{"compound": "LuScPt₂", "space_group": "Fm-3m", "method": "PBE", "net spin moment [Bohr magnetons per atom]": 0.00}
{"compound": "KAg2NbS4", "space_group": "Pma2", "method": "r²SCAN+rVV10", "net spin moment [Bohr magnetons per atom]": 0.00}
{"compound": "Chevrel-phase NaMo₆Se₈", "method": "r2SCAN", "net spin moment [Bohr magnetons per atom]": 0.00}
{"compound": "UIr₂Si₂", "space_group": "P4/nmm", "method": "PBE", "net spin moment [Bohr magnetons per atom]": 0.00}